Calculated properties

| Crystal | Space group | Method | Result |
|---|---|---|---|
| Ba₂CaAu₃Bi₄ | P4̄m2 | r²SCAN+rVV10 | E above hull 84 meV per atom; cohesive energy of the solid 3.53 eV/atom; density of states at the Fermi level 0.15 per eV per atom; γ_bare 3.5 mJ/(mol K²); ρ_calc 9.60 g/cm3; formation energy with SOC -0.679 eV/atom |
| Ca₈AgAu₂ | Cm | r²SCAN | E above hull 70 meV per atom; cohesive energy of the solid 2.76 eV/atom; density of states at the Fermi level 0.78 per eV per atom; γ_bare 20.4 mJ/(mol K²); ρ_calc 3.80 g/cm3; formation energy with SOC -0.369 eV/atom |
| Co₃Ge₄ | C2/m | r²SCAN | E above hull 76 meV per atom; cohesive energy of the solid 4.26 eV/atom; density of states at the Fermi level 0.53 per eV per atom; γ_bare 8.68 mJ/(mol K²); ρ_calc 7.90 g/cm3 |
| Hf₃NiIr₂ZnGa₂ | Amm2 | r²SCAN | E above hull 31 meV per atom; cohesive energy of the solid 5.80 eV/atom; density of states at the Fermi level 0.64 per eV per atom; γ_bare 13.50 mJ/(mol K²); ρ_calc 13.48 g/cm3; formation energy with SOC -0.790 eV/atom |
| Ti4C2AsP | P-6m2 | r²SCAN | E above hull 41 meV per atom; cohesive energy of the solid 6.10 eV/atom; density of states at the Fermi level 0.66 per eV per atom; γ_bare 12.48 mJ/(mol K²); ρ_calc 5.16 g/cm3 |
| Fe₂Pd₄Cu₃ | C2/m | r²SCAN | E above hull 34 meV per atom; cohesive energy of the solid 4.27 eV/atom; density of states at the Fermi level 0.43 per eV per atom; γ_bare 9.09 mJ/(mol K²); ρ_calc 10.11 g/cm3 |
| SrIrIn₃ | Imma | r²SCAN | E above hull 139 meV per atom; cohesive energy of the solid 3.58 eV/atom; density of states at the Fermi level 0.31 per eV per atom; γ_bare 3.70 mJ/(mol K²); ρ_calc 7.58 g/cm3; formation energy with SOC -0.357 eV/atom |
| TiCoPtZn | F4̄3m | r²SCAN | E above hull 0.0 meV per atom; cohesive energy of the solid 4.78 eV/atom; density of states at the Fermi level 0.32 per eV per atom; γ_bare 3.00 mJ/(mol K²); ρ_calc 11.09 g/cm3; formation energy with SOC -0.633 eV/atom |
| SrPtSnSi₂ | I4mm | r²SCAN | E above hull 77 meV per atom; cohesive energy of the solid 4.62 eV/atom; density of states at the Fermi level 0.33 per eV per atom; γ_bare 3.90 mJ/(mol K²); ρ_calc 7.17 g/cm3; formation energy with SOC -0.604 eV/atom |
| SrIrGa | C2/m | r²SCAN | E above hull 46 meV per atom; cohesive energy of the solid 4.48 eV/atom; density of states at the Fermi level 0.68 per eV per atom; γ_bare 4.83 mJ/(mol K²); ρ_calc 8.48 g/cm3; formation energy with SOC -0.550 eV/atom |
| Ag₅Au₂Ge | Pbam | r²SCAN | E above hull 78 meV per atom; cohesive energy of the solid 3.11 eV/atom; density of states at the Fermi level 0.31 per eV per atom; γ_bare 5.84 mJ/(mol K²); ρ_calc 12.02 g/cm3; formation energy with SOC 0.025 eV/atom |
| Sr₂Ag₃Sn₅ | Ibam | r²SCAN | E above hull 14 meV per atom; cohesive energy of the solid 3.21 eV/atom; density of states at the Fermi level 0.22 per eV per atom; γ_bare 5.3 mJ/(mol K²); ρ_calc 6.84 g/cm3; formation energy with SOC -0.363 eV/atom |
| Ba₂Sr₃LaTe₆ | C2/m | r²SCAN+rVV10 | E above hull 34 meV per atom; cohesive energy of the solid 4.46 eV/atom; density of states at the Fermi level 0.26 per eV per atom; γ_bare 7.3 mJ/(mol K²); ρ_calc 5.23 g/cm3; formation energy with SOC -1.991 eV/atom |
| Lu₂Cr₂C₃ | C2/m | r²SCAN | E above hull 0.0 meV per atom; cohesive energy of the solid 5.87 eV/atom; density of states at the Fermi level 0.35 per eV per atom; γ_bare 5.81 mJ/(mol K²); ρ_calc 9.15 g/cm3 |
| Pd₇InP₂ | I4/mmm | r²SCAN | E above hull 22 meV per atom; cohesive energy of the solid 4.34 eV/atom; density of states at the Fermi level 0.40 per eV per atom; γ_bare 9.4 mJ/(mol K²); ρ_calc 9.89 g/cm3 |
| MgHfNiIr | F4̄3m | r²SCAN | E above hull 18 meV per atom; cohesive energy of the solid 5.59 eV/atom; density of states at the Fermi level 0.52 per eV per atom; γ_bare 4.92 mJ/(mol K²); ρ_calc 12.17 g/cm3; formation energy with SOC -0.627 eV/atom |
| Ca₂ScZrAs₄ | P2/m | r²SCAN | E above hull 45 meV per atom; cohesive energy of the solid 4.55 eV/atom; density of states at the Fermi level 0.29 per eV per atom; γ_bare 5.44 mJ/(mol K²); ρ_calc 4.61 g/cm3 |
| Ca₃Ni₂Zn₂Sb₄ | P3̄m1 | r²SCAN | E above hull 98 meV per atom; cohesive energy of the solid 3.24 eV/atom; density of states at the Fermi level 0.42 per eV per atom; γ_bare 10.9 mJ/(mol K²); ρ_calc 5.42 g/cm3; formation energy with SOC -0.634 eV/atom |
| Am3Si4 | Immm | r²SCAN | E above hull 0.0 meV per atom; cohesive energy of the solid 4.26 eV/atom; density of states at the Fermi level 0.60 per eV per atom; γ_bare 9.94 mJ/(mol K²); ρ_calc 9.14 g/cm3; formation energy with SOC -0.637 eV/atom |
| Fe14RuIr | Cmmm | r²SCAN | E above hull 8 meV per atom; cohesive energy of the solid 4.96 eV/atom; density of states at the Fermi level 0.68 per eV per atom; γ_bare 25.6 mJ/(mol K²); ρ_calc 9.17 g/cm3; formation energy with SOC -0.040 eV/atom |
| Ba₂MnAlTe₅ | Cmc2₁ | r²SCAN+rVV10 | E above hull 74 meV per atom; cohesive energy of the solid 3.87 eV/atom; density of states at the Fermi level 0.22 per eV per atom; γ_bare 4.59 mJ/(mol K²); ρ_calc 5.37 g/cm3; formation energy with SOC -1.179 eV/atom |
| Ir₂GeSb | Pmc2₁ | r²SCAN | E above hull 42 meV per atom; cohesive energy of the solid 5.46 eV/atom; density of states at the Fermi level 0.15 per eV per atom; γ_bare 1.40 mJ/(mol K²); ρ_calc 13.79 g/cm3; formation energy with SOC -0.255 eV/atom |
| Sc6Ir5Pt | Cmmm | r²SCAN | E above hull 15 meV per atom; cohesive energy of the solid 6.60 eV/atom; density of states at the Fermi level 0.35 per eV per atom; γ_bare 9.8 mJ/(mol K²); ρ_calc 11.77 g/cm3; formation energy with SOC -1.119 eV/atom |
| ScIr₆Ga₅ | Immm | r²SCAN | E above hull 4 meV per atom; cohesive energy of the solid 5.67 eV/atom; density of states at the Fermi level 0.28 per eV per atom; γ_bare 7.9 mJ/(mol K²); ρ_calc 15.06 g/cm3; formation energy with SOC -0.567 eV/atom |
| CaScAuSn | F4̄3m | r²SCAN | E above hull 120 meV per atom; cohesive energy of the solid 3.90 eV/atom; density of states at the Fermi level 0.46 per eV per atom; γ_bare 4.32 mJ/(mol K²); ρ_calc 7.17 g/cm3; formation energy with SOC -0.707 eV/atom |
| LaMn₂Ni₃ | P6/mmm | r²SCAN | E above hull 39 meV per atom; cohesive energy of the solid 4.30 eV/atom; density of states at the Fermi level 0.50 per eV per atom; γ_bare 7.02 mJ/(mol K²); ρ_calc 7.52 g/cm3 |
| La₂Pt₃Al₄Ge | P4̄m2 | r²SCAN | E above hull 66 meV per atom; cohesive energy of the solid 5.38 eV/atom; density of states at the Fermi level 0.52 per eV per atom; γ_bare 12.2 mJ/(mol K²); ρ_calc 8.79 g/cm3; formation energy with SOC -1.054 eV/atom |
| YHf₂P₃ | P3̄m1 | r²SCAN | E above hull 32 meV per atom; cohesive energy of the solid 6.05 eV/atom; density of states at the Fermi level 0.30 per eV per atom; γ_bare 4.26 mJ/(mol K²); ρ_calc 7.74 g/cm3; formation energy with SOC -1.547 eV/atom |
| LaPd₈Al₄ | I4/mmm | r²SCAN | E above hull 62 meV per atom; cohesive energy of the solid 4.76 eV/atom; density of states at the Fermi level 0.44 per eV per atom; γ_bare 13.5 mJ/(mol K²); ρ_calc 8.74 g/cm3 |
| Zr2RuIn | P2/m | r²SCAN | E above hull 93 meV per atom; cohesive energy of the solid 5.50 eV/atom; density of states at the Fermi level 0.69 per eV per atom; γ_bare 6.48 mJ/(mol K²); ρ_calc 8.29 g/cm3 |
| ScCrRu₄Ga₂ | P4/mmm | r²SCAN | E above hull 23 meV per atom; cohesive energy of the solid 5.14 eV/atom; density of states at the Fermi level 0.65 per eV per atom; γ_bare 12.24 mJ/(mol K²); ρ_calc 9.55 g/cm3 |
| Hf₂VS₄ | C2/m | r²SCAN | E above hull 23 meV per atom; cohesive energy of the solid 5.79 eV/atom; density of states at the Fermi level 0.33 per eV per atom; γ_bare 5.46 mJ/(mol K²); ρ_calc 6.82 g/cm3; formation energy with SOC -1.611 eV/atom |